First-principles data

Compound & Space group & System & Theory & Remark & Result & observed \\
\hline
BaTa8O14 & Pbam & - & AMSET without the carriers' screening of phonons (r2SCAN's bands fitted to HSE06's, with spin-orbit coupling) & - & POP share of the total hole scattering rate at 600 K (pure crystal) 91 %; best-to-worst-axis S²σ ratio at 600 K from AMSET, at the hole concentration that maximises the best-axis S²σ 2.1; p-type PF_max (AMSET, best axis, 600 K) 1.9 μW/(cm K²); σ (p = 10¹⁹ cm⁻³, 600 K, AMSET) 1 S/cm; μ$_{p}$ from AMSET at 600 K and 10¹⁹ holes/cm³ 1 cm² V⁻¹ s⁻¹ & - \\
FeHf$_{3}$Rh$_{2}$ & P4/mmm, no. 123 & - & r2SCAN & - & elastic shear modulus 55.3 GPa; Young modulus 150 GPa; lateral contraction ratio ν 0.36; mass density 13.2 g cm⁻³; modulus of hydrostatic compression 173 GPa; A^U 0.20 & - \\
MoO$_{6}$Sr$_{2}$Zn & I4/m, no. 87 & N substituting for O, Wyckoff site 4e at 0, 0, 0.26, growth conditions giving the lowest defect formation energy & r2SCAN with HSE06 band edges & - & formation energy in the +3 charge state with the Fermi level at the valence band maximum -2.09 eV; formation energy in the +2 charge state with the Fermi level at the valence band maximum -0.90 eV; formation energy in the -1 charge state with the Fermi level at the valence band maximum 4.01 eV & - \\
Yb2CdO2(SO4) & P-1 & - & r2SCAN & - & plasma frequency ω$_{p}$ 0.25 eV; Fermi-surface rms average of v$_{F}$ 0.19 ×10⁵ m/s; product of electrical resistivity ρ and carrier mean free path λ 168 ×10⁻¹⁶ Ω m²; minimum plasma energy ħω_p 0.16 eV; largest principal value of ω$_{p}$ 0.37 eV; product of bulk resistivity and mean free path (ρ$_{0λ}$) along the optimal axis 89.8 ×10⁻¹⁶ Ω m² & - \\
BeKP(11$\bar{2}$2) slab & P6$_{3}$/mmc, no. 194 & - & r2SCAN & - & surface energy γ 0.59 J/m² & - \\
AuRhZn$_{2}$ & P4/mmm, no. 123 & - & r2SCAN & - & Tc with μ* = 0.10 0.00 K; Tc with μ* = 0.16 0.00 K & - \\
CsCdPdF$_6$ & Imma & - & r2SCAN & - & energy above the ground-state hull 43 meV per atom; cohesion energy 3.44 eV atom⁻¹; mass density 4.77 g cm⁻³ & - \\
GeH$_{3}$K & R3m, no. 160 & - & PBEsol & - & mean atomic volume 15.8 Å³/atom & - \\
ClKMoO$_{5}$P & P4/nmm, no. 129 & - & r2SCAN+U and HSE06 & has imaginary modes & static dielectric constant ε$_{0}$ 8.9 & - \\
Na3BaSr2Sb3 & Amm2 & - & r2SCAN+rVV10 & - & energy above the ground-state hull 1 meV per atom; cohesion energy 3.03 eV atom⁻¹; mass density 4.23 g cm⁻³; E$_{form}$ (SOC) -1.041 eV atom⁻¹ & - \\
O$_{8}$V$_{3}$Zn & Cm, no. 8 & - & HSE06 & - & calculated band gap 1.69 eV & - \\
GeHfTa & Pnma, no. 62 & - & WC & - & average DOS within approximately ±0.4 eV of the Fermi level 0.490 states/eV per atom & - \\
Ti3CrN4 & Pmmm & neutral Ti vacancy (site 2 of 2), 32-atom cell & PBEsol & - & average DOS within approximately ±0.4 eV of the Fermi level 0.409 states/eV per atom; spin polarization ratio near the Fermi energy -3.15 %; cell spin magnetic moment 7.439 Bohr magnetons; highest spin magnetic moment among all atomic sites 1.920 Bohr magnetons & - \\
CdInPSe & R3m, no. 160 & - & PBEsol & - & calculated band gap 0.45 eV & - \\
monolayer HfSe2 on Ta(100) & - & - & r2SCAN+rVV10 with HSE06 band edges & this method failed a lab check: a barrier's change between two contacts, against spectra & Schottky barrier height for electrons 0.461 eV; Schottky barrier height for holes 0.675 eV & - \\
Cd$_{7}$Te$_{8}$Zn & F$\bar{4}$3m, no. 216 & Te antisite on the Cd site, 4a site at (0, 0, 0) & r2SCAN+rVV10 with HSE06 band edges & further charges may be stable & emission linewidth at 300 K for electron capture by the +1 charge state 0.31 eV & - \\
fcc Pd & - & ε$_{biax}$ = -0.8% in the (110) plane & LAK & - & average DOS within approximately ±0.2 eV of the Fermi level 2.314 states/eV per atom; average Fermi velocity 2.610 10⁵ m/s; polarization-averaged intraband plasma energy 6.586 eV; directionally averaged resistivity–mean free path product 5.235 10⁻¹⁶ Ω m²; strain-induced change in total energy 0.890 meV per atom; ⟨σ$_{∥}$⟩ (tension positive) -1.208 GPa & unstrained Pd (Fm-3m): plasma energy 6.5 eV (crystalline, Drude range up to 0.16 eV, damping 0.16 eV, optical) \\
MgGa2GeN4 & I-42m & N vacancy & r2SCAN with HSE06 band edges & - & ε(3+/2+) − E$_{v}$ 0.29 eV; E$_{c}$ − ε(3+/2+) 3.14 eV; ε(2+/+) − E$_{v}$ 0.47 eV; E$_{c}$ − ε(2+/+) 2.95 eV; ε(+/0) − E$_{v}$ 2.81 eV; E$_{c}$ − ε(+/0) 0.62 eV & - \\
CuNa$_{4}$P$_{2}$ & R$\bar{3}$m, no. 166 & - & MACE-MPA-0 (machine-learned potential) & - & Voigt–Reuss–Hill shear modulus 12.21 GPa; E$_{Hill}$ 32.67 GPa; elastic tensor component C$_{11}$ 64.15 GPa; elastic tensor component C$_{12}$ 21.63 GPa; elastic tensor component C$_{13}$ 16.13 GPa; elastic tensor component C$_{33}$ 65.59 GPa & - \\
CrTi$_{4}$ & I4/m, no. 87 & - & PBEsol & - & lowest Γ-point phonon frequency excluding acoustic modes (imaginary reported as negative) 63.15 cm-1 & - \\
Sc2ZrRh5B2 & P4/mbm & - & r2SCAN & - & product of resistivity and electron mean free path along the least favourable axis 123 ×10⁻¹⁶ Ω m² & - \\
rosiaite-type CaO$_{6}$Sb$_{2}$(10$\bar{1}$0) slab & - & terminated by a half-occupied layer of CaO$_{2}$ over Sb & r2SCAN & - & Δz of surface Ca (positive away from the slab center) -0.38 Å; Δz of surface O (positive away from the slab center) -0.05 Å & - \\
AgOF & P-1 & - & r2SCAN & without LO-TO splitting & highest phonon wavenumber at q = 0 (without LO–TO splitting) 1410 cm-1 & - \\
Cr$_{4}$F$_{12}$W & I4/mmm, no. 139 & - & r2SCAN+U & - & Curie point 44 K; mean-field ordering temperature 80 K; T$_{CW}$ 40 K; total magnon bandwidth W$_{mag}$ 45 meV; spin stiffness D 16 meV Å²; A$_{ex}$ 0.46 pJ/m & - \\
AcPd4Cd & F-43m & - & r2SCAN & - & L* 81; CIE a* 0.00; CIELAB b* 1; C* value in CIELAB color space 1 & - \\
Bi$_{4}$Pd$_{4}$Zr$_{3}$ & I$\bar{4}$2m, no. 121 & - & r2SCAN + SOC & The undoped crystal's own electrons and holes change the coefficient by 10 μV/K or more up to 10¹⁹ per cm³ at 600 K and up to 10²⁰ at 900 K, and the second set's often at heavier doping and lower temperature too. Those values, of which some even have their sign reversed, hang on the gap, and on giving electrons and holes the same relaxation time. HSE06 gives these bands a gap of 0.54 eV & intrinsic thermopower at 300 K -217 μV K⁻¹; intrinsic thermopower at 600 K -114 μV K⁻¹; intrinsic thermopower at 900 K -107 μV K⁻¹ & - \\
La$_{6}$O$_{12}$Sb & R$\bar{3}$, no. 148 & - & HSE06 & - & calculated band gap 0.00 eV & - \\
ScZrNi2Al4 & Amm2 & - & r2SCAN & - & number of 3p electrons per aluminum atom in filled states 2.4; centre of gravity of the occupied Al 3p states with respect to the Fermi energy -3.19 eV & - \\
Al$_{2}$CoMn$_{2}$Ni$_{2}$Pt & P$\bar{4}$m2, no. 115 & - & r2SCAN & - & slope of ln(magnetic moment) vs. ln(volume) 0.48; modulus of hydrostatic compression 174 GPa & - \\
AlGaO$_{3}$ & Pna2$_{1}$, no. 33 & - & r2SCAN + SOC & - & spin splitting of the valence band 0.00 meV; spin splitting of the conduction band 0.00 meV & - \\
cubic CsPbBr3 & Pm-3m & - & LDA & - & calculated minimum direct band gap 1.288 eV & - \\
Ga$_{2}$VZr & Pnma, no. 62 & - & r2SCAN & - & number of 4d electrons per zirconium atom in filled states 3.1; centre of gravity of the occupied Zr 4d states with respect to the Fermi energy -2.02 eV; number of 3d electrons per vanadium atom in filled states 3.9; centre of gravity of the occupied V 3d states with respect to the Fermi energy -1.35 eV; number of 4s electrons per gallium atom in filled states 1.0; centre of gravity of the occupied Ga 4s states with respect to the Fermi energy -6.98 eV & - \\